Cr3VHf2 (R-3m) | r2SCAN | reflectivity for light of wavelength 450 nm 58 % | reflectivity for light of wavelength 550 nm 61 % | reflectivity for light of wavelength 633 nm 64 % | reflectivity for light of wavelength 650 nm 64 %
OsNdSi3 (I4mm) | r2SCAN | average Bader volume per Nd atom 18.6 Å3 | average Bader volume per Os atom 24.8 Å3 | average Bader volume per Si atom 15.3 Å3
TiHf2Se6 (C2/m) | r2SCAN+rVV10 shifted to the HSE06 gap | calculated offset of the absorption onset above the band gap 0.14 eV | photon energy hν at the 10 per micron onset of direct absorption 1.59 eV | direct optical absorption coefficient α at λ = 589 nm 19 per μm | ideal solar cell efficiency η (thickness L = 0.5 μm, direct absorption) 16.5 %
CoNbY (P-62m) | r2SCAN | net magnetization 0.04 μ_B/atom
Zn4Pt3Mg2 (C2/m) | r2SCAN | principal EFG component Vzz at the Mg site 2.12 ×10²¹ V/m² | asymmetry parameter of the electric field gradient at Mg 0.02 | magnitude of CQ(Mg) 10.2 MHz | highest ν_NQR(Mg) 3.07 MHz
SbO5As (C2/c), at 300 K | r2SCAN | lattice thermal conductivity along the a axis within a single 100 nm grain 5.2 W m⁻¹ K⁻¹ | intragrain lattice thermal conductivity along b for a grain size of 100 nm 4.6 W m⁻¹ K⁻¹ | intragrain lattice thermal conductivity along c for a grain size of 100 nm 7.3 W m⁻¹ K⁻¹
HfSn3O8 (Immm), neutral Sn vacancy (site 1 of 2), 24-atom cell | MS0 | total spin magnetic moment of the cell 4 μB | max. atomic spin moment ms 0.581 μB
Al5Sb3Te3 (Pmm2), at 300 K | r2SCAN+rVV10 | phonon frequency at which cumulative κ_lat reaches 50% of the total 49 cm^-1 | phonon frequency at which cumulative κ_lat reaches 90% of the total 94 cm^-1
amorphous Si93Zr7 oxide | r2SCAN+rVV10 (remark: a learned potential made the glass) | material density 2.41 g cm⁻³
CsCl-type ruthenium monosilicide (Pm-3m), element: Ru | r2SCAN | site-to-site spread (max − min) in ⁹⁹Ru Mössbauer isomer shift 0.00 mm/s | electric quadrupole coupling at the ⁹⁹Ru nucleus 0.00 mm/s
β-KSiH3 (Pnma) | r2SCAN | wavenumber ν̃ of the most intense IR line 1866 cm^-1 | integrated IR intensity (strongest peak) 1466 km/mol | total infrared absorption intensity 4085 km/mol | frequency of the highest polar LO mode 2000 cm^-1
Ti2Cu2Tb2Ba2O11 (P4/mmm) | r2SCAN+U | max. spin moment in a sphere (excl. 4f moments) 0.59 μB